crystal	space group	case	method	electronic specific heat coefficient [mJ/(mol K²)]	expt.
CoPtNi2	#119	-	PBEsol+DMFT	89.12	-
MnGe2	#69	-	PBEsol+DMFT	42.57	-
NbIr3	#221	-	PBEsol+DMFT	3.412	-
YVGe	#129	(100) facet, 5.8-Å-thick slab	PBEsol+DMFT	22.596	-
Ni2GaS3	#8	chemically ordered, Cm	PBEsol+DMFT	10.920	-
TaTiPt2	#123	with the lattice vectors of TaTiRu2	PBEsol+DMFT	12.480	-
CoTe	#194	-	PBEsol+DMFT	6.288	-
Ba3NiRu2Ir3As6	F222	-	PBEsol+DMFT	22.47	-
AlB2-type CrB2	-	+3% isotropic strain within the (0001) plane	PBEsol+DMFT	9.408	unstrained CrB2 (P6/mmm): Sommerfeld coefficient = 13.59 mJ/(mol K²)
LiMoOsIn	#216	-	PBEsol+DMFT	0.852	-
TaOsRh2	#123	-	PBEsol+DMFT	8.608	-
Ta5Pd	#2	-	PBEsol+DMFT	10.878	-
La4Pd3O8	#139	+0.8% isotropic strain within the (001) plane	PBEsol+DMFT	12.04	-
Zr3Rh3Al2Ga	#38	-	PBEsol+DMFT	13.149	-
LaLuCu2O5	#8	-	PBEsol+DMFT	12.357	-
MoGaAs	#129	-	PBEsol+DMFT	0.723	-
NbVMo4	#65	-	PBEsol+DMFT	7.746	-
Hf2V2C3N	Pmmm	on the lattice of Hf2Ta2C3N	PBEsol+DMFT	9.984	-
PdCuAsO	P4/nmm	-0.75% biaxial strain in the (001) plane	PBEsol+DMFT	11.796	-
BaNbN2O8	P-3m1	-	PBEsol+DMFT	19.74	-
γ-MoC	P-6m2	-	PBEsol+DMFT	1.028	MoC (phase not stated): Sommerfeld coefficient = 4.4 mJ/(mol K²) (nearly stoichiometric, composition closest to 1:1)
MgTi5Al2	#65	-	PBEsol+DMFT	29.608	-
Nb2W5	#166	-	PBEsol+DMFT	7.168	-
NiSn8	#189	-	PBEsol+DMFT	9.027	-
NiInSn	#160	-	PBEsol+DMFT	5.094	-
NiAs-type NbS	P63/mmc	-	PBEsol+DMFT	3.622	-
Zr3Ti2VCu2	#5	-	PBEsol+DMFT	36.104	-
Ti5MoCu4	P4/mmm	-	PBEsol+DMFT	67.62	-
NbCo3NiAg	#160	-	PBEsol+DMFT	34.902	-
TiIr2Ge	#225	-	PBEsol+DMFT	16.908	-
WTi2IrO8	#35	under 15 GPa	PBEsol+DMFT	7.15	-
HfCrIr6	#123	with the lattice vectors of HfCrPt6	PBEsol+DMFT	18.848	-